Task: estimate the r2SCAN meta-GGA result for Cs2NiSb2 (P3121).
Answer: magnetic moment per formula unit 0.00 μB

Q: What does DFT (PBEsol) give for VCuPd2 (F222) (remark: another spin order may be lower)?
A: The magnetic moment per formula unit is 1.02 μB.

Task: estimate the r2SCAN meta-GGA result for SnSi4O(AsO4)6 (R3).
Answer: magnetic moment per formula unit 0.00 μB

Task: estimate the r2SCAN+rVV10 result for CsFeSe2 (I-42d).
Answer: magnetic moment per formula unit 0.00 μB

Task: estimate the r2SCAN+rVV10 result for KEuS2 (R-3m).
Answer: magnetic moment per formula unit 6.0 μB

Q: What does optB86b-vdW give for CsLaCuTe3 (Cmcm)?
A: The magnetic moment per formula unit is 0.00 μB.

Q: What does r2SCAN meta-GGA give for Ti3Pd8Zn2Sn3 (Pm-3m)?
A: The magnetic moment per formula unit is 0.00 μB.

Q: What does r2SCAN meta-GGA give for Hf3HgB4 (R-3m)?
A: The magnetic moment per formula unit is 0.00 μB.

Task: estimate the r2SCAN+rVV10 result for NaLiZnGa2Te5 (P212121).
Answer: magnetic moment per formula unit 0.00 μB

Q: What does r2SCAN+rVV10 give for antiperovskite tetramanganese nitride (Pm-3m)?
A: The magnetic moment per formula unit is 14.03 μB.

Q: What does HSE06 hybrid DFT give for CuCdSn2O4 (Amm2) (remark: another spin order may be lower)?
A: The magnetic moment per formula unit is 1.00 μB.

Q: What does r2SCAN+U+rVV10 give for Rb2NiMnBr6 (I4/m)?
A: The magnetic moment per formula unit is 3.0 μB.

Q: What does r2SCAN meta-GGA give for Ba2Mn3FeAs4 (Pmma)?
A: The magnetic moment per formula unit is 0.00 μB.

Q: What does DFT (PBEsol) give for AgFeSb (P4/nmm) (remark: another spin order may be lower)?
A: The magnetic moment per formula unit is 2.30 μB.

Task: estimate the rev-vdW-DF2 result for Y3C (Immm).
Answer: magnetic moment per formula unit 0.00 μB

Q: What does DFT (PBEsol) give for CdMnTe2 (Pmmm)?
A: The magnetic moment per formula unit is 0.00 μB.

Task: estimate the r2SCAN+rVV10 result for Li2CaGe2 (I4/mmm).
Answer: magnetic moment per formula unit 0.00 μB

Q: What does BEEF-vdW give for V2TeSe6 (P-31m) (remark: another spin order may be lower)?
A: The magnetic moment per formula unit is 2.10 μB.

Q: What does r2SCAN meta-GGA give for ScZrFe4 (F-43m)?
A: The magnetic moment per formula unit is 6.97 μB.

Q: What does r2SCAN+rVV10 give for SnIr2Te2Se (P21)?
A: The magnetic moment per formula unit is 0.00 μB.

Task: estimate the r2SCAN+rVV10 result for La2Pt3Pb2Bi2 (P3m1).
Answer: magnetic moment per formula unit 0.00 μB

Q: What does r2SCAN+U give for LiInMo3O8 (P3m1)?
A: The magnetic moment per formula unit is 0.00 μB.

Task: estimate the r2SCAN meta-GGA result for SrMgPH (P4/nmm).
Answer: magnetic moment per formula unit 0.00 μB

Task: estimate the DFT (PBE) result for La2CrGa10 (I4/mmm) (remark: another spin order may be lower).
Answer: magnetic moment per formula unit 2.64 μB